According to r²SCAN, TiMoS₃ (P2₁/m, monoclinic) has a volume of the conventional unit cell (Z = 2) of 169.7 Å³.
According to r²SCAN, K2Ag2PdTe3 (P-4m2) has a volume of the conventional unit cell of 458.2 Å³ and a number of atoms in the cell of 16.
At the r²SCAN level, CsSbTeO6 (P312) shows a volume of the conventional unit cell of 164.1 Å³ and a number of formula units Z of 1.
According to r²SCAN+D3(BJ), GeSSe (Pmm2, orthorhombic) has a volume of the conventional unit cell (3 atoms) of 72.99 Å³.
According to PBE+D3(BJ), TaMoS₂Se₂ (P3m1, trigonal) has a volume of the conventional unit cell (Z = 1) of 115.7 Å³.
At the LAK level, La₆In₂CN (Fm3̄m, cubic) shows a volume of the conventional unit cell of 1179 Å³, a number of formula units Z of 4 and a volume per atom of 29.48 Å³.
According to RPBE, CsCl-type CaHg (Pm-3m) has a volume of the conventional unit cell (Z = 1) of 58.30 Å³ and a volume per atom of 29.15 Å³.
At the HSE06+D3 level, C₁₆H₂₈N₂S₂Zn (C2, monoclinic) shows a volume of the conventional unit cell (196 atoms) of 1848 Å³ and a volume per atom of 9.429 Å³.
According to HSE06, NbPtZn (P6̄m2, hexagonal) has a volume of the conventional unit cell (Z = 1) of 45.96 Å³.
At the r²SCAN+D3(BJ) level, TaMo₃SeS₅Te₂ (Cm, monoclinic) shows a volume of the conventional unit cell of 490.3 Å³, a number of atoms in the cell of 24 and a volume per atom of 20.43 Å³.
According to r²SCAN, CsV₃Sb₄As (P6/mmm, hexagonal) has a volume of the conventional unit cell (Z = 1) of 243.3 Å³ and a volume per atom of 27.03 Å³.
According to r²SCAN, silicon disulfide (SiS₂) (Pna2₁, orthorhombic) has a volume of the conventional unit cell (Z = 4) of 265.9 Å³.
According to r²SCAN, SrCuC (P1̄, triclinic) has a volume of the conventional unit cell of 1331 Å³ and a number of atoms in the cell of 72.
According to HSE06, BaCuAs (P6̄m2, hexagonal) has a volume of the conventional unit cell (3 atoms) of 75.74 Å³ and a volume per atom of 25.25 Å³.
According to optB88-vdW, GeSnN₂ (R3̄m, rhombohedral) has a volume of the conventional unit cell (hexagonal axes, 12 atoms) of 164.0 Å³ and a volume per atom of 13.67 Å³.
At the r²SCAN+rVV10 level, T2-MgAl2C2 (P-3m1) shows a volume of the conventional unit cell (5 atoms) of 56.75 Å³.